We ran r²SCAN on Pt2CrAl in I4/mmm and found that its energy above hull (E_hull) is 25 meV/atom, its cohesive energy E_c is 5.38 eV atom⁻¹, its DOS at E_F is 0.31 per eV per atom, its band-structure Sommerfeld coefficient γ_band is 2.96 mJ/(mol K²), its density is 13.43 g/cm3 and its spin-orbit-corrected formation energy per atom is -0.747 eV atom⁻¹. We ran r2SCAN+rVV10 on BaP15 in P-1 and found that its S_vib(50 K) is 45 J/(mol K), its S_vib(100 K) is 125 J/(mol K), its S_vib(200 K) is 283 J/(mol K), its S_vib(298 K) is 410 J/(mol K), its S_vib(600 K) is 666 J/(mol K) and its S_vib(1000 K) is 864 J/(mol K). When SrCaPt2Ga4 in Amm2 is calculated with r²SCAN, the energy above hull (E_hull) is 29 meV/atom, the cohesive energy E_c is 4.14 eV atom⁻¹, the DOS at E_F is 0.40 per eV per atom, the band-structure Sommerfeld coefficient γ_band is 7.52 mJ/(mol K²), the density is 8.06 g/cm3 and the spin-orbit-corrected formation energy per atom is -0.808 eV atom⁻¹. We ran r²SCAN on Sr2Pd3Cu in R-3m and found that its energy above hull (E_hull) is 0.0 meV/atom, its cohesive energy E_c is 3.84 eV atom⁻¹, its DOS at E_F is 0.38 per eV per atom, its band-structure Sommerfeld coefficient γ_band is 5.40 mJ/(mol K²) and its density is 7.82 g/cm3. When AsCuRbSe3 in P21/m is calculated with r2SCAN+rVV10, the energy above hull (E_hull) is 66 meV/atom, the cohesive energy E_c is 3.17 eV atom⁻¹, the DOS at E_F is 0.54 per eV per atom, the band-structure Sommerfeld coefficient γ_band is 7.62 mJ/(mol K²) and the density is 4.92 g/cm3. When AgCo2AlTe4 in I-42m is calculated with PBEsol+DMFT (remark: not the ground state), the γ_el is 43.816 mJ/(mol K²). When AsPd3Sb2Sr2 in Immm is calculated with r²SCAN, the energy above hull (E_hull) is 1 meV/atom, the cohesive energy E_c is 3.90 eV atom⁻¹, the DOS at E_F is 0.29 per eV per atom, the band-structure Sommerfeld coefficient γ_band is 5.52 mJ/(mol K²), the density is 7.13 g/cm3 and the spin-orbit-corrected formation energy per atom is -0.917 eV atom⁻¹. When BaIrMnO6 in P312 is calculated with r2SCAN+U, the isochoric heat capacity C_V at T = 50 K is 33.3 J/(mol K), the isochoric heat capacity C_V at T = 100 K is 71.1 J/(mol K), the isochoric heat capacity C_V at T = 200 K is 132.3 J/(mol K), the isochoric heat capacity C_V at T = 298 K is 168.3 J/(mol K), the isochoric heat capacity C_V at T = 600 K is 207.0 J/(mol K) and the isochoric heat capacity C_V at T = 1000 K is 217.8 J/(mol K). When BaCu3O4 in Cmmm (+2.25% uniaxial strain along [001], other dimensions held) is calculated with PBEsol+DMFT, the γ_el is 22.032 mJ/(mol K²). We ran PBEsol+DMFT on Al2Co3Ni in Cm (+0.8% isotropic strain within the (100) plane) and found that its γ_el is 42.606 mJ/(mol K²). When the (100) face of B2CCo2Tm in I4/mmm (6.9 Å thin film) is calculated with PBEsol+DMFT, the γ_el is 14.574 mJ/(mol K²). When orthorhombic lanthanum titanium trioxide (LaTiO3) is calculated with PBEsol+DMFT, the γ_el is 12.180 mJ/(mol K²).